Calculated properties

r2SCAN meta-GGA predicts that RuRh₂Pt in I4̄m2 has a volume of the unit cell (8 atoms) of 112.2 Å³.